Computed values

Task: estimate the DD-RSH-CAM result for Zn4SeS2Te in Cm (+3.6% uniaxial strain along [100]).
Answer: theoretical band gap Eg 1.92 eV

Task: estimate the HSE06 result for Ba2TlVO6 in I4/m (on the lattice of Ba2TlNbO6) (remark: doubtful).
Answer: theoretical band gap Eg 2.06 eV

Task: estimate the HSE06 result for CaCu3Sn4O12 in Im-3.
Answer: theoretical band gap Eg 3.16 eV

Q: What does HSE06 give for Li4PmTm3Se8 in R-3m (remark: 4f levels left out)?
A: The theoretical band gap Eg is 2.36 eV.

Task: estimate the optB86b-vdW result for monoclinic InNF in C2/m, no. 12.
Answer: theoretical band gap Eg 2.13 eV

Q: What does optB86b-vdW give for RbCeS2 in R-3m (+2.4% uniaxial strain along [1-100]) (remark: doubtful: the gap is so narrow that the bands may be crossed or inverted)?
A: The theoretical band gap Eg is 0.12 eV.

Q: What does HSE06 give for monoclinic AgZnGaTe3 in Cm, no. 8?
A: The theoretical band gap Eg is 0.91 eV.

Q: What does optB88-vdW give for cubic AgGeSb in F-43m, no. 216 (using the AgSnSb cell parameters)?
A: The theoretical band gap Eg is 0.00 eV.

Q: What does r2SCAN+rVV10 give for trigonal MgScInBr6 in P312, no. 149?
A: The theoretical band gap Eg is 2.24 eV.

Q: What does r2SCAN+rVV10 give for monoclinic Rb3K2InCl6 in C2/m, no. 12?
A: The theoretical band gap Eg is 3.64 eV.

Task: estimate the MS2 result for hexagonal Y3PdNiCuAl3 in P-6, no. 174.
Answer: theoretical band gap Eg 0.00 eV